Calculated properties

HSE06 + SOC gives mobile electrons in Al2Te4Zn [I-4] a thermopower S with 1e+18 carriers/cm³ at 600 K of -558 μV/K, a thermopower S with 1e+19 carriers/cm³ at 600 K of -365 μV/K, a thermopower S with 1e+20 carriers/cm³ at 600 K of -199 μV/K and a thermopower S with 1e+21 carriers/cm³ at 600 K of -86 μV/K.
HSE06 + SOC predicts that holes in AsGa has a thermopower S with 1e+18 carriers/cm³ at 600 K of 542 μV/K, a thermopower S with 1e+19 carriers/cm³ at 600 K of 347 μV/K, a thermopower S with 1e+20 carriers/cm³ at 600 K of 174 μV/K and a thermopower S with 1e+21 carriers/cm³ at 600 K of 71 μV/K.